First-principles data

formula & symmetry & theory & distance to the next valence band [eV] \\
\hline
Li4CrO5 & C2/c & DFT-r2SCAN & 0.00 \\
Cs2NaInI6 & Fm-3m & r²SCAN+rVV10 & 0.00 \\
C12H9Cl2N5OZn2 & C2/c & r²SCAN+rVV10 & 0.00 \\
Fr4Ca3Br10 & I4/mmm & r²SCAN+rVV10 & 0.00 \\
Rb2SnIBr5 & I4mm & r²SCAN+rVV10 & 0.00 \\
V2MoO8 & Cmm2 & r²SCAN+rVV10 & 0.00 \\
Ca4TiN4 & P-1 & DFT-r2SCAN & 0.10 \\
Rb2CdI2Cl2 & I4/mmm & r²SCAN+rVV10 & 0.00 \\
HgGaAlS4 & I-4 & DFT-r2SCAN & 0.01 \\
FrLiMgS2 & I-4m2 & r²SCAN+rVV10 & 0.00 \\
Ba2SiSe2S2 & P21/m & r²SCAN+rVV10 & 0.16 \\
PtS & P42/mmc & DFT-r2SCAN & 0.00 \\
Rb3Cd2Br3Cl4 & Immm & r²SCAN+rVV10 & 0.00 \\
TaBrCl4 & P-1 & r²SCAN+rVV10 & 0.00 \\
LuBiO3 & R-3 & DFT-r2SCAN & 0.05 \\
HgAl2Te4 & I-4 & r²SCAN+rVV10 & 0.00 \\
C8H7BrO2Ru & P-1 & r²SCAN+rVV10 & 0.02 \\
SmHS & P-6m2 & DFT-r2SCAN & 1.20 \\
chalcopyrite CuGaS2 & - & DFT-r2SCAN & 0.06 \\
Li2PbThTe4 & P2/m & r²SCAN+rVV10 & 0.32 \\
P4ON6 & Pc & DFT-r2SCAN & 0.00 \\
CsAg2GaF6 & R-3 & DFT-r2SCAN & 0.00 \\
LiAg2PSe4 & I-4 & DFT-r2SCAN & 0.50 \\
Na3V5O14 & P31m & DFT-r2SCAN & 0.00 \\